Computed values

[r2SCAN+SOC] orthorhombic MgCd2S3 (space group Imm2, #44), holes: Seebeck coefficient S at T = 600 K and doping concentration 1e+18 cm⁻³ = 706 μV/K, Seebeck coefficient S at T = 600 K and doping concentration 1e+19 cm⁻³ = 508 μV/K, Seebeck coefficient S at T = 600 K and doping concentration 1e+20 cm⁻³ = 316 μV/K, Seebeck coefficient S at T = 600 K and doping concentration 1e+21 cm⁻³ = 147 μV/K
[r2SCAN+rVV10] hexagonal ordered MoSe1.5S0.5 (space group P-6m2, #187), (0001) facet, outermost layer Se, subsurface Mo, Se and S, from the bulk band edges: surface ionisation energy = 5.26 eV
[DFT (r2SCAN)] orthorhombic TaFeSi (space group Pnma, #62): total DOS at the Fermi energy calculated with SOC = 0.56 per eV per atom, atomization energy per atom with SOC = 6.12 eV per atom
[DFT (r2SCAN)] tetragonal Ti2Zn3 (space group I4/mmm, #139): shear elastic modulus = 68.5 GPa, Young's modulus = 171 GPa, Poisson ratio (ν) = 0.25, theoretical density = 6.45 g cm⁻³, bulk modulus B = 113 GPa, universal anisotropy factor A_U = 0.87
[r2SCAN+rVV10 shifted to the HSE06 gap] monoclinic CaAgScTe3 (space group P2_1/m, #11): refractive index in the long-wavelength limit = 3.09, high-frequency dielectric constant = 9.56, index of refraction at 589 nm = 3.74, double refraction at long wavelengths = 0.088, birefringence at a wavelength of 589 nm = 0.190, absorption threshold for vertical transitions at α = 1 μm⁻¹ = 1.38 eV
[r2SCAN+rVV10] NiTe2(0001)/Hf3Ge2(110) interface: W_sep = 2.27 J/m², shortest distance across the interface = 2.66 Å, ΔΦ (NiTe2 relative to Hf3Ge2) = 0.259 eV
[hybrid DFT (HSE06)] monoclinic LuVO4 (lutetium orthovanadate) (space group C2/c, #15), substitutional scandium impurity at the lutetium site, 1 out of 4 (remark: doubtful: it includes the strain energy of another functional's geometry): substitution energy = 0.69 eV
[r2SCAN+D4] L21 Pd2HfAl: ΔE_f = -0.83 eV per atom
[DFT (r2SCAN)] tetragonal Zn2GaSiAs4 (space group I-42m, #121): free-carrier plasma energy without interband screening = 3.30 eV, minimum Drude plasma frequency over polarization directions = 2.77 eV, energy of the lowest-lying plasmon = 16.34 eV, solar absorptance of an opaque sample = 66 %, VLT (10 nm film) = 73 %, hyperbolic window width = 0.00 eV
[r2SCAN+U] triclinic ZnFeO3 (space group P-1, #2): bulk modulus K = 168 GPa
[DFT (r2SCAN)] hexagonal BaAl(BO3)F2 (BABF) (space group P6_3/m, #176): rms displacement of O along c at 298 K = 0.117 Å, u_rms of O perpendicular to c at 298 K = 0.076 Å, rms displacement of F along c at 298 K = 0.088 Å, u_rms of F perpendicular to c at 298 K = 0.120 Å
[DFT (r2SCAN)] orthorhombic ScNbPt2Sn2 (space group Pmn2_1, #31) (remark: signs depend on the cell's orientation): piezoelectric coefficient d15 = 2.4 pC/N, piezoelectric coefficient d24 = -1.8 pC/N, piezoelectric coefficient d31 = 0.7 pC/N, piezoelectric coefficient d32 = -1.1 pC/N, piezoelectric coefficient d33 = 0.3 pC/N
[DFT (r2SCAN)] tetragonal FeCo2PdN (space group P4/mmm, #123): distance between the nearest cobalt and nitrogen atoms = 1.88 Å, distance between the nearest iron and nitrogen atoms = 1.94 Å, distance between the nearest iron and palladium atoms = 2.66 Å
[r2SCAN+rVV10] monoclinic Ga2I3 (space group P2_1/c, #14): ΔE_hull = 9 meV per atom, atomization energy per atom = 2.52 eV per atom, theoretical density = 4.70 g cm⁻³, formation enthalpy with spin-orbit coupling = -0.427 eV per atom
[r2SCAN+rVV10] monoclinic Sc3In2Te6 (space group C2/m, #12): Sc 3d projected DOS at the Fermi level (states/eV per Sc atom) = 0.27, In 5s projected DOS at the Fermi level (states/eV per In atom) = 0.50, In 5p projected DOS at the Fermi level (states/eV per In atom) = 0.019, Te 5s projected DOS at the Fermi level (states/eV per Te atom) = 0.012, Te 5p projected DOS at the Fermi level (states/eV per Te atom) = 0.20
[r2SCAN+SOC] tetragonal Be2SnSiAs4 (space group I-4, #82), holes (remark: The undoped crystal's own electrons and holes change the coefficient by 10 μV/K or more up to 10¹⁸ per cm³ at 900 K, and the second set's often at heavier doping and lower temperature too. Those values hang on the gap, and on giving electrons and holes the same relaxation time. r2SCAN usually makes a gap too narrow. HSE06 gives these bands a gap of 1.20 eV): Seebeck coefficient S at T = 600 K and doping concentration 1e+18 cm⁻³ = 525 μV/K, Seebeck coefficient S at T = 600 K and doping concentration 1e+19 cm⁻³ = 334 μV/K, Seebeck coefficient S at T = 600 K and doping concentration 1e+20 cm⁻³ = 175 μV/K, Seebeck coefficient S at T = 600 K and doping concentration 1e+21 cm⁻³ = 71 μV/K